Simulation summary

PbFe₅Y₁₂ (Immm) | r²SCAN (remark: the magnetic order is undecided) | total spin moment: 0.00 μB per formula unit
Pb₄NiCr₃ (P3̄m1) | LAK (remark: another spin order may be lower) | total spin moment: 10.93 μB per formula unit
Mg₂NaRbF₆ (Pmm2) | r²SCAN | total spin moment: 0.00 μB per formula unit
PaFrO₃ (Fd3̄m) | r²SCAN | total spin moment: 0.00 μB per formula unit
SbSiTe₃ (R3̄) | r2SCAN+rVV10 | total spin moment: 0.00 μB per formula unit
MoVS2Se2 (P-6m2) | HSE06+D3(BJ) | total spin moment: 1.03 μB per formula unit
Ag₂K₃Rb₃O₂ (R3̄m) | r2SCAN+rVV10 | total spin moment: 0.00 μB per formula unit
Au3In2 (P-3m1) | r²SCAN | total spin moment: 0.00 μB per formula unit